DFT (PBE) run on B2Be2O5 in No. 15 finished: magnetic moment = 0.00 μB per formula unit